{"formula": "marcasite-type ruthenium diantimonide", "case": "Sb vacancy, Δμ at the growth limit of lowest defect ΔHf", "xc": "r2SCAN with HSE06 band edges", "remark": "further charges may be stable", "formation energy (EF = Eg/2) [eV]": 3.11}
{"formula": "rhombohedral tricalcium silicate", "sg": "R3m, No. 160", "case": "O self-interstitial, Δμ at the growth limit of lowest defect ΔHf", "xc": "r2SCAN with HSE06 band edges", "remark": "further charges may be stable; The perfect crystal gains by a distortion that a defect or a carrier set off in another calculation, so it is probably unstable at 0 K, and these numbers are for the undistorted form", "formation energy (EF = Eg/2) [eV]": 0.85}
{"formula": "Sr4Hf3SnO12", "sg": "P-1, No. 2", "case": "Li replacing Sr, 2i site, fractional coordinates 0.01, 0.52, 0.25, growth regime where this defect forms most readily", "xc": "r2SCAN with HSE06 band edges", "formation energy (EF = Eg/2) [eV]": 0.25}
{"formula": "2H-tungsten diselenide", "case": "Ti interstitial, Δμ at the growth limit of lowest defect ΔHf", "xc": "r2SCAN+rVV10 with HSE06 band edges", "remark": "further charges may be stable", "formation energy (EF = Eg/2) [eV]": 3.99}
{"formula": "Na3As-type rubidium antimonide", "case": "Rb self-interstitial, Δμ at the growth limit of lowest defect ΔHf", "xc": "r2SCAN+rVV10 with HSE06 band edges", "formation energy (EF = Eg/2) [eV]": -0.41}
{"formula": "InAl2Sb3", "sg": "Cc, No. 9", "case": "antisite Sb on the In sublattice, Δμ at the growth limit of lowest defect ΔHf", "xc": "r2SCAN+rVV10 with HSE06 band edges", "remark": "further charges may be stable", "formation energy (EF = Eg/2) [eV]": 1.59}
{"formula": "sillenite Bi12TiO20", "case": "Bi self-interstitial, Δμ at the growth limit of lowest defect ΔHf", "xc": "r2SCAN with HSE06 band edges", "remark": "further charges may be stable", "formation energy (EF = Eg/2) [eV]": 2.06}
{"formula": "tungsten sulfoselenide", "sg": "P-3m1, No. 164", "case": "antisite S on the W sublattice, Δμ at the growth limit of lowest defect ΔHf", "xc": "r2SCAN+rVV10 with HSE06 band edges", "formation energy (EF = Eg/2) [eV]": 4.00}